Computed values

crystal, space group, theory, result
AgBi3O6, P2/m, optB88-vdW+U, hole mass (harmonic mean over directions) 2.635 m_e
TiNi9Zn2, P4/mmm, DFT-r2SCAN, unscreened plasma energy of free electrons 3.56 eV; least unscreened plasma energy over polarisations 2.52 eV; lowest plasmon 11.52 eV; plasmonic quality −ε1/ε2 at 633 nm 0.60; sunlight absorbed by an opaque piece 33 %; daylight through a 10 nm film 19 %
TlVCl3, P6_3/mmc, r2SCAN+U+rVV10, electron mass (in the ab plane) 1.9 m_e; electron mass (along c) 0.91 m_e
Ga3NAs2, P3m1, DFT-r2SCAN, volume 18.8 Å³ per atom